Task: estimate the r²SCAN+U result for LiMn(HPO4)2 (P21212).
Answer: Curie temperature 47 K, mean field temperature 64 K, Curie Weiss temperature 64 K, magnon bandwidth 19 meV, spin wave stiffness 39 meV Å² and exchange stiffness 0.45 pJ/m

Task: estimate the HSE06 result for Mg on the Cu site (Mg(Cu)) in Cu2InGaO4 (P-3m1).
Answer: transition level above valence band (+1/0) 1.79 eV and transition level below conduction band (+1/0) 0.07 eV

Task: estimate the r2SCAN result for Hf3CdC2 (P63/mmc).
Answer: density 11.70 g/cm³, energy above competing phases -8 meV/atom, cohesive energy 6.71 eV/atom and states at Fermi level 0.27 per eV per atom

Task: estimate the r2SCAN result for La2Pd6BSb (R-3m).
Answer: colour CIELAB (L*) 74, colour CIELAB (a*) 0.00, colour CIELAB (b*) 9 and colour CIELAB (C*) 9